Computed values

We ran HSE06 on Rb₅N₂I₄ in P2/m, #10 and found that its calculated band gap is 1.63 eV.

We ran r2SCAN+rVV10 shifted to the HSE06 gap on Cs2TiI4Cl2 in C2/m and found that its calculated onset above band gap is 0.10 eV, its onset of direct absorption at 10 per μm is 2.11 eV and its efficiency of an ideal solar cell 0.5 μm thick by direct absorption is 20.4 %.

We ran r2SCAN+rVV10 on a configurationally random alloy of InₓMo₁₋ₓP (x = 0.625) in F4̄3m, #216 (remark: The cell didn't keep the structure that is given, since its atoms lie 0.42 Å (rms) from their sites, so its values are those of a distorted form) and found that its mean sizes of spin moments in atomic spheres (Mo) is 0.34 μB.

When Ni₂LaCaSi₄ in Amm2, #38 is calculated with r2SCAN+rVV10, the calculated band gap is 0.00 eV.

We ran r2SCAN+rVV10 on BiLa₃S₂ in P3̄m1, #164 and found that its elastic constant (C11) is 122 GPa, its elastic constant (C12) is 40.5 GPa, its elastic constant (C13) is 56.7 GPa, its elastic constant (C33) is 104 GPa, its elastic constant (C44) is 59.8 GPa and its elastic constant (C14) is 24.7 GPa.

When PtPrSi in I4₁md, #109 is calculated with r2SCAN, the shear modulus is 42.6 GPa, the Young's modulus is 114 GPa, the Poisson ratio is 0.34, the density is 9.30 g/cm³, the hydrostatic bulk modulus is 120 GPa and the universal anisotropy index is 0.07.

When the (111) surface plane of lutetium hafnate (Lu₂Hf₂O₇) in C2/m, #12 is calculated with r2SCAN, the surface energy is 1.11 J/m2.

When Co8Sn in I4/mmm is calculated with r2SCAN, the density is 9.195 g/cm³, the mean distance to the nearest neighbour is 2.410 Å, the lattice constant a is 7.667 Å, the lattice constant c is 3.626 Å and the mean distance from the Co site to its 12 nearest neighbours is 2.550 Å.

When DyCu2Si2 in I4/mmm is calculated with r2SCAN, the colour CIELAB (L*) is 75, the colour CIELAB (a*) is 6, the colour CIELAB (b*) is 1 and the colour CIELAB (C*) is 6.

We ran r2SCAN on MgCaSrAs₂ in Cmc2₁, #36 and found that its mean electronic relative permittivity is 7.687 and its long-wavelength refractive index (mean over directions) is 2.772.

We ran HSE06 with spin–orbit coupling on n-type conduction in SbAsO₄ in P2₁/m, #11 and found that its Seebeck coefficient at 600 K (doping 1e+18 per cm³) is -712 μV/K, its Seebeck coefficient at 600 K (doping 1e+19 per cm³) is -514 μV/K, its Seebeck coefficient at 600 K (doping 1e+20 per cm³) is -319 μV/K and its Seebeck coefficient at 600 K (doping 1e+21 per cm³) is -145 μV/K.

We ran r2SCAN on BaZnSe₂O₆ in P2₁/c, #14 and found that its electron mass (at 10° from c) is 1.5 m_e, its electron mass (at 10° from the normal to the bc plane) is 2.9 m_e and its electron mass (along b) is 9.6 m_e.

When SnNi₃Sb₅ in P2/m, #10 is calculated with r2SCAN, the plasma frequency is 4.17 eV, the rms Fermi velocity is 6.41 ×10⁵ m/s, the resistivity times mean free path is 19.6 ×10⁻¹⁶ Ω m², the lowest plasma frequency is 3.32 eV, the highest plasma frequency is 5.42 eV and the resistivity times mean free path along best axis is 12.6 ×10⁻¹⁶ Ω m².

When In₂CuS₄ in Imma, #74 is calculated with r2SCAN, the calculated least direct gap is 0.44 eV.

We ran r2SCAN on Y₆SbP₂S₃ in C2/m, #12 and found that its states at the Fermi level per eV per atom of its element (Y 4d) is 0.50, its states at the Fermi level per eV per atom of its element (Sb 5s) is 0.004, its states at the Fermi level per eV per atom of its element (Sb 5p) is 0.12, its states at the Fermi level per eV per atom of its element (P 3p) is 0.056 and its states at the Fermi level per eV per atom of its element (S 3p) is 0.063.

We ran r2SCAN-L on Al₂InAs₃ in Cm, #8 and found that its calculated band gap is 1.41 eV.